Calculated properties

formula & space group & case & theory & result \\
\hline
orthorhombic PtZrSi$_2$ & Cmcm, No. 63 & arsenic substituting for silicon (3-fold site), 1 in 36 & SOGGA & density of electronic states g(E) within roughly 0.4 eV on either side of the Fermi level 0.260 states/eV per atom \\
Pd2AuIn & P4/mmm & neutral H interstitial, 32-atom cell & HISS & density of electronic states g(E) within roughly 0.4 eV on either side of the Fermi level 0.165 states/eV per atom \\
trigonal NbTaS$_4$ & P$\bar{3}$m1, No. 164 & +1% biaxial strain in the (0001) plane & SCAN+rVV10 & density of electronic states g(E) within roughly 0.4 eV on either side of the Fermi level 0.666 states/eV per atom \\
orthorhombic Al$_3$Ag$_4$Co & Pmm2, No. 25 & - & DFT-PBEsol & density of electronic states g(E) within roughly 0.4 eV on either side of the Fermi level 0.458 states/eV per atom \\
tetragonal W$_3$V$_3$N$_4$ & P4mm, No. 99 & neutral tungsten vacancy (site 3 of 3), 40-atom cell & DFT (r2SCAN) & density of electronic states g(E) within roughly 0.4 eV on either side of the Fermi level 0.475 states/eV per atom \\
Pd3Pt5Si2Ge6 & Pm & neutral Pd-on-Pt antisite (next to 5 Ge, 2 Pd, 2 Pt and 1 Si), 32-atom cell & DFT-PBEsol & density of electronic states g(E) within roughly 0.4 eV on either side of the Fermi level 0.279 states/eV per atom \\
tetragonal Sn$_2$AuPt$_9$ & P4/mmm, No. 123 & +3% biaxial strain in the (001) plane & hybrid DFT (HSE06) & density of electronic states g(E) within roughly 0.4 eV on either side of the Fermi level 0.643 states/eV per atom; average in-plane stress (tensile positive) 3.345 GPa \\
La5LuAs6 & C2/m & - & MS-PBEl & density of electronic states g(E) within roughly 0.4 eV on either side of the Fermi level 0.114 states/eV per atom \\